triclinic K2PdS2O8 (space group P-1), at 300 kelvin by r²SCAN -> phonon thermal conductivity in the b direction inside one 100 nm grain 0.93 W m⁻¹ K⁻¹
FePtSbO6 (space group P-31c), at 600 K by r²SCAN+U -> intragrain lattice thermal conductivity along a for a grain size of 100 nm 5.3 W m⁻¹ K⁻¹, phonon thermal conductivity in the b direction inside one 100 nm grain 5.3 W m⁻¹ K⁻¹, c-axis lattice thermal conductivity of a single 100 nm grain 4.0 W m⁻¹ K⁻¹
orthorhombic SnHgCu2Te2S2 (space group Fmm2), at 300 kelvin by r²SCAN+rVV10 -> intragrain lattice thermal conductivity along a for a grain size of 100 nm 0.89 W m⁻¹ K⁻¹, phonon thermal conductivity in the b direction inside one 100 nm grain 0.88 W m⁻¹ K⁻¹, c-axis lattice thermal conductivity of a single 100 nm grain 0.50 W m⁻¹ K⁻¹
orthorhombic GaCdON (space group Pca2_1), at 300 kelvin by r²SCAN -> intragrain lattice thermal conductivity along a for a grain size of 100 nm 6.0 W m⁻¹ K⁻¹, phonon thermal conductivity in the b direction inside one 100 nm grain 6.2 W m⁻¹ K⁻¹, c-axis lattice thermal conductivity of a single 100 nm grain 8.5 W m⁻¹ K⁻¹
tetragonal nickel gallate (NiGa2O4) (space group P4_122), at 300 kelvin by r²SCAN+U -> intragrain lattice thermal conductivity along a for a grain size of 100 nm 12 W m⁻¹ K⁻¹, phonon thermal conductivity in the b direction inside one 100 nm grain 12 W m⁻¹ K⁻¹, c-axis lattice thermal conductivity of a single 100 nm grain 12 W m⁻¹ K⁻¹
monoclinic BaVO6P (space group P2_1/c), at 600 kelvin by r²SCAN -> intragrain lattice thermal conductivity along a for a grain size of 100 nm 0.78 W m⁻¹ K⁻¹, phonon thermal conductivity in the b direction inside one 100 nm grain 1.2 W m⁻¹ K⁻¹, c-axis lattice thermal conductivity of a single 100 nm grain 1.2 W m⁻¹ K⁻¹
triclinic Nb4MgO10 (space group P1), at 300 kelvin by r²SCAN -> intragrain lattice thermal conductivity along a for a grain size of 100 nm 4.1 W m⁻¹ K⁻¹, phonon thermal conductivity in the b direction inside one 100 nm grain 4.3 W m⁻¹ K⁻¹, c-axis lattice thermal conductivity of a single 100 nm grain 3.5 W m⁻¹ K⁻¹
MgPdTeO6 (space group P-31c), at 600 K by r²SCAN -> intragrain lattice thermal conductivity along a for a grain size of 100 nm 7.2 W m⁻¹ K⁻¹, phonon thermal conductivity in the b direction inside one 100 nm grain 7.2 W m⁻¹ K⁻¹, c-axis lattice thermal conductivity of a single 100 nm grain 2.5 W m⁻¹ K⁻¹
orthorhombic strontium metavanadate (SrV2O6) (space group Pnma), at 300 kelvin by r²SCAN -> intragrain lattice thermal conductivity along a for a grain size of 100 nm 1.7 W m⁻¹ K⁻¹, phonon thermal conductivity in the b direction inside one 100 nm grain 5.7 W m⁻¹ K⁻¹, c-axis lattice thermal conductivity of a single 100 nm grain 1.4 W m⁻¹ K⁻¹
tetragonal HgRb2O2 (space group I4/mmm), at 300 kelvin by r²SCAN -> intragrain lattice thermal conductivity along a for a grain size of 100 nm 1.3 W m⁻¹ K⁻¹, phonon thermal conductivity in the b direction inside one 100 nm grain 1.3 W m⁻¹ K⁻¹, c-axis lattice thermal conductivity of a single 100 nm grain 2.6 W m⁻¹ K⁻¹
rhombohedral SnP2S6 (space group R3), at 300 kelvin by r²SCAN+rVV10 -> intragrain lattice thermal conductivity along a for a grain size of 100 nm 4.1 W m⁻¹ K⁻¹, phonon thermal conductivity in the b direction inside one 100 nm grain 4.1 W m⁻¹ K⁻¹, c-axis lattice thermal conductivity of a single 100 nm grain 0.82 W m⁻¹ K⁻¹
trigonal IrHfBiO6 (space group P-31c), at 600 kelvin by r²SCAN -> intragrain lattice thermal conductivity along a for a grain size of 100 nm 1.2 W m⁻¹ K⁻¹, phonon thermal conductivity in the b direction inside one 100 nm grain 1.2 W m⁻¹ K⁻¹, c-axis lattice thermal conductivity of a single 100 nm grain 1.2 W m⁻¹ K⁻¹
trigonal IrAlLaO6 (space group P-31c), at 300 kelvin by r²SCAN -> intragrain lattice thermal conductivity along a for a grain size of 100 nm 3.9 W m⁻¹ K⁻¹, phonon thermal conductivity in the b direction inside one 100 nm grain 3.9 W m⁻¹ K⁻¹, c-axis lattice thermal conductivity of a single 100 nm grain 3.1 W m⁻¹ K⁻¹
rhombohedral CrAlBi2O6 (space group R3), at 600 kelvin by r²SCAN+U -> intragrain lattice thermal conductivity along a for a grain size of 100 nm 2.0 W m⁻¹ K⁻¹, phonon thermal conductivity in the b direction inside one 100 nm grain 2.0 W m⁻¹ K⁻¹, c-axis lattice thermal conductivity of a single 100 nm grain 1.9 W m⁻¹ K⁻¹
CsCd4As3 (space group P4/mmm), at 300 K by r²SCAN+rVV10 -> intragrain lattice thermal conductivity along a for a grain size of 100 nm 1.1 W m⁻¹ K⁻¹, phonon thermal conductivity in the b direction inside one 100 nm grain 1.1 W m⁻¹ K⁻¹, c-axis lattice thermal conductivity of a single 100 nm grain 0.41 W m⁻¹ K⁻¹
wurtzite GaP (space group P63mc), at 300 K by r²SCAN -> intragrain lattice thermal conductivity along a for a grain size of 100 nm 22 W m⁻¹ K⁻¹, phonon thermal conductivity in the b direction inside one 100 nm grain 22 W m⁻¹ K⁻¹, c-axis lattice thermal conductivity of a single 100 nm grain 20 W m⁻¹ K⁻¹
monoclinic K3PuO4(OH)2·2H2O (space group P2_1/c), at 300 kelvin by r²SCAN -> intragrain lattice thermal conductivity along a for a grain size of 100 nm 0.96 W m⁻¹ K⁻¹, phonon thermal conductivity in the b direction inside one 100 nm grain 0.89 W m⁻¹ K⁻¹
trigonal Mo3WSe4S4 (space group P3m1), at 300 kelvin by r²SCAN+rVV10 -> intragrain lattice thermal conductivity along a for a grain size of 100 nm 30 W m⁻¹ K⁻¹, phonon thermal conductivity in the b direction inside one 100 nm grain 30 W m⁻¹ K⁻¹, c-axis lattice thermal conductivity of a single 100 nm grain 0.30 W m⁻¹ K⁻¹
orthorhombic Mn2SiSe4 (space group Pnma), at 600 kelvin by r²SCAN -> intragrain lattice thermal conductivity along a for a grain size of 100 nm 0.70 W m⁻¹ K⁻¹, phonon thermal conductivity in the b direction inside one 100 nm grain 0.84 W m⁻¹ K⁻¹, c-axis lattice thermal conductivity of a single 100 nm grain 1.2 W m⁻¹ K⁻¹
tetragonal BaSi2P2 (space group P4_2mc), at 600 kelvin by r²SCAN -> intragrain lattice thermal conductivity along a for a grain size of 100 nm 1.1 W m⁻¹ K⁻¹, phonon thermal conductivity in the b direction inside one 100 nm grain 1.1 W m⁻¹ K⁻¹, c-axis lattice thermal conductivity of a single 100 nm grain 1.0 W m⁻¹ K⁻¹
CdZn4Te4Se (space group Imm2), at 300 K by r²SCAN+rVV10 -> intragrain lattice thermal conductivity along a for a grain size of 100 nm 4.2 W m⁻¹ K⁻¹, phonon thermal conductivity in the b direction inside one 100 nm grain 2.6 W m⁻¹ K⁻¹, c-axis lattice thermal conductivity of a single 100 nm grain 3.2 W m⁻¹ K⁻¹
rhombohedral Cr3FeZn2O8 (space group R-3m), at 600 kelvin by r²SCAN+U -> intragrain lattice thermal conductivity along a for a grain size of 100 nm 7.9 W m⁻¹ K⁻¹, phonon thermal conductivity in the b direction inside one 100 nm grain 7.9 W m⁻¹ K⁻¹, c-axis lattice thermal conductivity of a single 100 nm grain 7.4 W m⁻¹ K⁻¹
orthorhombic AlBa3Sb3 (space group Cmce), at 600 kelvin by r²SCAN+rVV10 -> intragrain lattice thermal conductivity along a for a grain size of 100 nm 0.51 W m⁻¹ K⁻¹, phonon thermal conductivity in the b direction inside one 100 nm grain 0.55 W m⁻¹ K⁻¹, c-axis lattice thermal conductivity of a single 100 nm grain 0.57 W m⁻¹ K⁻¹
FePO4·H2O (space group C2/c), at 600 K by r²SCAN+U -> intragrain lattice thermal conductivity along a for a grain size of 100 nm 3.3 W m⁻¹ K⁻¹, phonon thermal conductivity in the b direction inside one 100 nm grain 2.7 W m⁻¹ K⁻¹, c-axis lattice thermal conductivity of a single 100 nm grain 2.5 W m⁻¹ K⁻¹
K2AgAs (space group Cmcm), at 300 K by r²SCAN+rVV10 -> intragrain lattice thermal conductivity along a for a grain size of 100 nm 1.2 W m⁻¹ K⁻¹, phonon thermal conductivity in the b direction inside one 100 nm grain 1.0 W m⁻¹ K⁻¹, c-axis lattice thermal conductivity of a single 100 nm grain 1.6 W m⁻¹ K⁻¹
monoclinic silver antimonate (AgSbO3) (space group C2/m), at 600 kelvin by r²SCAN -> intragrain lattice thermal conductivity along a for a grain size of 100 nm 1.8 W m⁻¹ K⁻¹, phonon thermal conductivity in the b direction inside one 100 nm grain 1.4 W m⁻¹ K⁻¹, c-axis lattice thermal conductivity of a single 100 nm grain 0.86 W m⁻¹ K⁻¹
Al3O4F (space group Cc), at 300 K by r²SCAN -> intragrain lattice thermal conductivity along a for a grain size of 100 nm 7.3 W m⁻¹ K⁻¹, phonon thermal conductivity in the b direction inside one 100 nm grain 9.4 W m⁻¹ K⁻¹, c-axis lattice thermal conductivity of a single 100 nm grain 9.5 W m⁻¹ K⁻¹
LiPbP3O9 (space group P-1), at 300 K by r²SCAN -> intragrain lattice thermal conductivity along a for a grain size of 100 nm 1.8 W m⁻¹ K⁻¹, phonon thermal conductivity in the b direction inside one 100 nm grain 0.96 W m⁻¹ K⁻¹, c-axis lattice thermal conductivity of a single 100 nm grain 0.81 W m⁻¹ K⁻¹
orthorhombic CuGd2RbSe4 (space group Cmcm), at 300 kelvin by r²SCAN+rVV10 -> intragrain lattice thermal conductivity along a for a grain size of 100 nm 2.5 W m⁻¹ K⁻¹, phonon thermal conductivity in the b direction inside one 100 nm grain 1.1 W m⁻¹ K⁻¹, c-axis lattice thermal conductivity of a single 100 nm grain 1.2 W m⁻¹ K⁻¹
NbO2 (space group P21/c), at 600 K by r²SCAN -> intragrain lattice thermal conductivity along a for a grain size of 100 nm 3.7 W m⁻¹ K⁻¹, phonon thermal conductivity in the b direction inside one 100 nm grain 3.5 W m⁻¹ K⁻¹, c-axis lattice thermal conductivity of a single 100 nm grain 3.7 W m⁻¹ K⁻¹
orthorhombic SnMnAg2Se4 (space group Pmn2_1), at 300 kelvin by r²SCAN+rVV10 -> intragrain lattice thermal conductivity along a for a grain size of 100 nm 0.54 W m⁻¹ K⁻¹, phonon thermal conductivity in the b direction inside one 100 nm grain 0.33 W m⁻¹ K⁻¹, c-axis lattice thermal conductivity of a single 100 nm grain 0.44 W m⁻¹ K⁻¹
monoclinic MnCa5Se6 (space group C2/m), at 300 kelvin by r²SCAN+rVV10 -> intragrain lattice thermal conductivity along a for a grain size of 100 nm 3.0 W m⁻¹ K⁻¹, phonon thermal conductivity in the b direction inside one 100 nm grain 2.7 W m⁻¹ K⁻¹, c-axis lattice thermal conductivity of a single 100 nm grain 3.1 W m⁻¹ K⁻¹